Simulation summary

crystal  method  remark  unrelaxed work of separation W$_{sep}$ [J m⁻²]  interlayer distance [angstrom]  WF of the contact [eV]  vacuum level with the sheet relative to that without it [eV]
monolayer MoSSe (S side down) on Ta(110)  r2SCAN+rVV10  the sheet didn't stay whole  2.27  2.18  4.98  -0.677
monolayer HfS2 on Ca2N  r2SCAN+rVV10  the sheet didn't stay whole  2.18  2.24  3.59  1.36
Y(0001) contact to ML WSe$_{2}$  r2SCAN+rVV10  -  1.924  2.417  3.341  1.077
graphite contact to ML PtS$_{2}$  r2SCAN+rVV10  -  0.306  3.38  4.31  0.459
Co(0001) contact to ML GeSe  r2SCAN+rVV10  the sheet didn't stay whole  2.66  2.05  5.03  -0.484
Pt(111) contact to ML phosphorene  r2SCAN+rVV10  -  3.177  2.036  5.847  -1.353
TiSe$_{2}$ contact to ML PtTe$_{2}$  r2SCAN+rVV10  -  0.288  3.40  5.52  -0.631
TiC(100) contact to ML ZrS$_{3}$  r2SCAN+rVV10  -  0.460  3.111  4.633  0.106
In(101) contact to ML InSe  r2SCAN+rVV10  -  0.355  3.214  3.930  0.320
Ru(0001) contact to ML MoTe$_{2}$  r2SCAN+rVV10  -  1.625  2.497  5.186  -0.825
graphite contact to ML GaSe  r2SCAN+rVV10  -  0.280  3.48  4.32  0.224